Calculated properties

O0.5714Al0.2857Mg0.1429 glass, Hf_Al, average over sites, Fermi level at the valence band maximum, relative to hcp Hf and fcc Al metals
functional: r2SCAN
remark: the same calculation in HSE06 failed its lab check; a learned potential made the glass
defect formation energy (q = +1): -2.71 eV
defect formation energy (q = 0): 1.30 eV
defect formation energy (q = -1): 5.36 eV

O0.625Al0.25Si0.125 glass, N_O, arithmetic mean over sites, Fermi level at E_V, with respect to molecular N2 and molecular O2
functional: HSE06
remark: this method failed its lab check; a learned potential made the glass; HSE06 spreads holes too much in silica
defect formation energy (q = +1): 3.85 eV
defect formation energy (q = 0): 5.14 eV
defect formation energy (q = -1): 7.56 eV

amorphous Si3N4, Hf on Si's site, mean over sites, Fermi level at the valence band's top, against hcp Hf and Si
functional: r2SCAN
remark: the same calculation in HSE06 failed its lab check in oxides; a learned potential made the glass
defect formation energy (q = +1): 0.05 eV
defect formation energy (q = 0): 0.10 eV
defect formation energy (q = -1): 2.67 eV

O0.6La0.4 glass, Co_La, averaged over sites, Fermi level at the valence band maximum, referenced to fcc Co and double-hcp La
functional: r2SCAN
remark: the same calculation in HSE06 failed its lab check; a learned potential made the glass
defect formation energy (q = +1): 5.42 eV
defect formation energy (q = 0): 5.91 eV
defect formation energy (q = -1): 7.41 eV
defect formation energy (q = -2): 10.11 eV